{"compound": "cubic MgZrNi4", "space_group": "F-43m, No. 216", "method": "r2SCAN", "plasma frequency ωp [eV]": 2.7, "root-mean-square Fermi velocity [×10⁶ m/s]": 0.29, "ω_log [meV]": 19, "λ-weighted rms phonon frequency √⟨ω²⟩ [meV]": 22, "EPC constant λ × second moment of the phonon energy ⟨ω²⟩ [meV²]": 66, "energy below which phonons contribute 50% of the EPC constant λ [meV]": 18}
{"compound": "hexagonal Sc2NbAlB8", "space_group": "P6/mmm, No. 191", "method": "r2SCAN", "interband contribution to ε2 at 0.5 eV": 22, "interband contribution to ε2 at 0.75 eV": 20, "interband contribution to ε2 at 1 eV": 22, "interband contribution to ε2 at 1.25 eV": 23, "interband contribution to ε2 at 1.5 eV": 21, "interband contribution to ε2 at 2 eV": 27}
{"compound": "monoclinic La3CoGa", "space_group": "C2/m, No. 12", "method": "r2SCAN", "average volume per atom [Å3/atom]": 27.0}
{"compound": "Sr3LaMn2W2O12", "space_group": "P21", "method": "HSE06", "theoretical band gap Eg [eV]": 0.53}
{"compound": "triclinic RbCl3", "space_group": "P-1, No. 2", "method": "HSE12s", "remark": "doubtful: differences from other cells or methods may come from unequal k-meshes, smearings or other settings", "theoretical band gap Eg [eV]": 3.59}
{"compound": "CaAg2VO4", "space_group": "P42/mcm", "method": "r²SCAN+U", "average volume per atom [Å3/atom]": 16.1}
{"compound": "WC-type NbN", "system": "Pt on the Nb site, 1 in every 18 substituted", "method": "AM05", "density of states N(E) averaged over approximately EF ± 0.4 eV [states/eV per atom]": 0.160}
{"compound": "tetragonal Li3BiTe", "space_group": "P4/nmm, No. 129", "method": "r²SCAN+rVV10", "B0 [GPa]": 32}
{"compound": "tetragonal Ca4Ti3O10", "space_group": "I4/mmm, No. 139", "method": "TPSSh", "theoretical band gap Eg [eV]": 2.82}
{"compound": "cubic Sr2CoTaO6", "space_group": "Fm-3m, No. 225", "system": "antisite Ta on the Sr sublattice, in the growth regime where the defect forms most readily", "method": "r²SCAN with HSE06 band edges", "remark": "further charges may be stable", "energy of defect formation with the Fermi level at the gap centre [eV]": 4.51}
{"compound": "monoclinic SrHf20S12", "space_group": "P2/m, No. 10", "method": "PBEsol", "elastic shear modulus [GPa]": 69, "Young's modulus E [GPa]": 173}
{"compound": "rhombohedral CaCN2(01-12)/tetragonal CuInSe2(103) interface", "method": "r²SCAN+rVV10", "W_sep [J/m^2]": 0.56, "minimum distance across the interface d_min [Å]": 2.34, "interfacial dipole energy [eV]": -2.20}
{"compound": "tetragonal Sr2AgAl3Ge4", "space_group": "P-4m2, No. 115", "method": "r2SCAN", "average volume per atom [Å3/atom]": 21.6}
{"compound": "monoclinic TaPtSe2Te2", "space_group": "Pm, No. 6", "system": "freestanding sheet, 1-layer slab", "method": "optB88-vdW", "cleaving energy [J/m^2]": 0.39}
{"compound": "monoclinic Ba2Cm(BO3)2Cl", "space_group": "P2_1/m, No. 11", "method": "r2SCAN", "theoretical band gap Eg [eV]": 3.72}
{"compound": "hexagonal BaAl(BO3)F2", "space_group": "P-62c, No. 190", "system": "electron transport", "method": "HSE06 + spin-orbit coupling", "(PF/τ)_max (300 K) [×10¹⁰ W/(m K² s)]": 2.8, "(PF/τ)_max (600 K) [×10¹⁰ W/(m K² s)]": 7.6, "(PF/τ)_max (900 K) [×10¹⁰ W/(m K² s)]": 14}
{"compound": "orthorhombic Zr4Co2In4Sn", "space_group": "Cmmm, No. 65", "method": "r2SCAN", "maximum magnetic moment on an individual atom [Bohr magnetons]": 1.11, "net magnetization [T]": 0.00, "modulus of the electron spin polarization P(EF) [%]": 0.00, "lowest energy among non-FM spin configurations, referenced to FM [meV per magnetic atom]": -36}
{"compound": "Zn(0001) on Si3N4(10−10) (α-silicon nitride structure)", "method": "r²SCAN+rVV10", "equilibrium interfacial distance d0 [Å]": 1.88}
{"compound": "rhombohedral Ni4CuZn3", "space_group": "R-3m, No. 166", "method": "r2SCAN", "wavelength at the reflectance minimum [nm]": 410, "reflectance at the local minimum of the reflection spectrum [%]": 36}
{"compound": "tetragonal RhAu4", "space_group": "I4/m, No. 87", "system": "(110) surface, film 13.5 angstroms in thickness", "method": "HSE06", "density of states N(E) averaged over approximately EF ± 0.2 eV [states/eV per atom]": 0.480}
{"compound": "rhombohedral Zn3GaAlSe6", "space_group": "R3, No. 146", "system": "(11-20) surface, terminated by Zn2Se2 (out of Zn2Se3), with GaAlSe3 beneath, from the bulk band edges", "method": "r2SCAN", "surface EA [eV]": 3.93}
{"compound": "Hf2IrSi2", "space_group": "C2/m", "system": "at 4 GPa", "method": "MACE-MPA-0 (machine-learned potential)", "average volume per atom [Å3/atom]": 16.2}
{"compound": "monoclinic KBPO4F", "space_group": "Cc, No. 9", "method": "r2SCAN", "B0 [GPa]": 41}
{"compound": "triclinic Mn3Cr2V(PO4)6", "space_group": "P1, No. 1", "method": "r²SCAN+U", "principal component of the electric field gradient at the vanadium site [×10²¹ V/m²]": -8.58, "EFG asymmetry parameter η at the V site": 0.68, "magnitude of the V quadrupole coupling constant [MHz]": 10.8, "maximum vanadium nuclear quadrupole resonance (NQR) frequency [MHz]": 2.20}